First-principles data

[the Bethe-Salpeter equation for an X-ray absorption spectrum (on r2SCAN's bands)] monoclinic SiTeS in P21/c, no. 14: Bethe–Salpeter S 1s photoabsorption cross section at the lowest-energy peak = 0.27 Mb